First-principles data

| Compound | Space group | System | Functional | Remark | Result | observed |
|---|---|---|---|---|---|---|
| cubic BiAgTeSe | #216 | - | r2SCAN+rVV10 | - | magnetic moment per atom 0.0 μB per atom | - |
| hexagonal In5AgY3 | #189 | - | r2SCAN | - | interband part of Im ε(ω) at a photon energy of 0.5 eV 41; interband part of Im ε(ω) at a photon energy of 0.75 eV 33; interband part of Im ε(ω) at a photon energy of 1 eV 26; interband part of Im ε(ω) at a photon energy of 1.25 eV 30; interband part of Im ε(ω) at a photon energy of 1.5 eV 30; interband part of Im ε(ω) at a photon energy of 2 eV 20 | - |
| rhombohedral TbNaSe2 | #166 | - | HSE06 | - | magnetic moment per atom 1.5 μB per atom | - |
| orthorhombic PtRhNb | #63 | - | r2SCAN | - | bulk elastic modulus 246 GPa | - |
| tetragonal ZnCaF4 | #141 | - | r2SCAN shifted to the HSE06 gap | - | index of refraction at 589 nm for light polarized perpendicular to the c-axis 1.42; refractive index along the c axis at 589 nm 1.45 | ZnCaF4 (I41/a): refractive index = 1.465 (at 589 nm, in the basal plane), refractive index = 1.455 (at 589 nm, along c) |
| rhombohedral SnCs6Cl8 | #148 | - | r2SCAN+rVV10 shifted to the HSE06 gap | - | static refractive index n(0) 1.71; high-frequency dielectric constant ε∞ 2.92; 589 nm refractive index 1.75; Δn (long-wavelength limit) 0.003; birefringence at 589 nm 0.003; Abbe number Vd 27 | - |
| monoclinic RhSr2SbO6 | #14 | - | r2SCAN | - | modulus of rigidity 74.1 GPa; E 193 GPa; Poisson's ratio σ 0.31; density ρ 6.54 g/cm^3; B 166 GPa; AU 0.17 | - |
| LaMgAu4Ga2 | R-3m | - | r2SCAN | - | ħω_p 5.24 eV; rms electron group velocity at EF 7.73 ×10⁵ m/s; ρλ 14.6 ×10⁻¹⁶ Ω m²; smallest principal plasma frequency 3.51 eV; highest plasma frequency ωp in any direction 5.92 eV; ρλ product along the best axis 11.9 ×10⁻¹⁶ Ω m² | - |
| cubic AlIrRuZr | #216 | (110) surface, 8.8 Å thick film | LDA | doubtful: it includes the strain energy of another functional's geometry | surface energy 2.6 J m-2 | - |
| RbSrVCl6 | P312 | - | r2SCAN+SOC | - | μ₀M_spin 0.08 T | - |
| orthorhombic SnAg2TeS2 | #36 | - | HSE06+SOC | - | intrinsic charge-carrier density (ni, 600 K) 6.8e+14 cm^-3; intrinsic charge-carrier density (ni, 900 K) 4.7e+16 cm^-3 | - |
| tetragonal FeBa2O3F | #129 | - | r2SCAN+U | - | electron mass m* in the basal (ab) plane 25 m_0 | - |
| cubic Sc2O3 | Ia-3 | F on O's site next to a vacancy of O | PBE0 | - | (+3/+2) level relative to the valence band maximum 3.60 eV; (+2/+1) level relative to the valence band maximum 4.35 eV; (+1/0) level relative to the valence band maximum 5.46 eV; (0/-1) level relative to the valence band maximum 5.83 eV; (-1/-3) level relative to the valence band maximum 6.06 eV | - |
| monoclinic PdCoZr4P2 | #6 | - | r2SCAN | - | magnetic moment per atom 0.0 μB per atom | - |
| monoclinic Al2SrBa2As4 | #12 | (010) surface, 6.2 Å thick film | HSE06 | - | surface energy 0.9 J m-2 | - |
| rhombohedral Fe4MnVSi2 | #166 | - | r2SCAN | - | optical dielectric constant (real part, 633 nm) 23; imaginary permittivity ε″ at 633 nm 30 | - |
| phenakite-type MoLi2O4 | - | - | r2SCAN | - | average Li Bader charge 0.90 e; average Mo Bader charge 2.73 e; average O Bader charge -1.14 e | - |
| Cd2V2O7 | P-1 | - | r2SCAN | - | distance to the convex hull 6 meV atom⁻¹; cohesive energy per atom 5.02 eV atom⁻¹; density ρ 5.17 g/cm^3 | - |
| orthorhombic CdAg2GeS2Te2 | #42 | - | r2SCAN | - | mean atomic volume 27 A^3/atom | - |
| rhombohedral Hf2SbSe2 | #166 | - | r2SCAN+rVV10 | - | wavelength of the dip in reflectivity 670 nm; reflectivity at the dip wavelength 32 % | - |
| orthorhombic Ir2RuZr3 | #65 | - | r2SCAN | - | N(EF) 0.67 per eV per atom | - |
| KRbAl2S4 | Pm | - | r2SCAN | - | minimum optical phonon frequency ω_min at the Γ point (imaginary modes negative) 30.10 cm⁻¹; orientationally averaged electronic relative permittivity εr,∞ 2.997; directionally averaged long-wavelength refractive index 1.731 | - |
| monoclinic Ni2Pt5Co2Pd | #10 | -1% uniaxial deformation along [100] | r2SCAN | - | calculated bandgap 0.0 eV | - |
| Na2PdS2 | Cmc21 | - | r2SCAN | - | high-frequency dielectric constant ε∞ 6.08; ionic contribution to the dielectric constant 4.75; index of refraction 2.46; Δn 0.909; electronic zero-frequency reflectivity R(0) 0.179; electronic polarizability 15.0 Å³ per formula unit | - |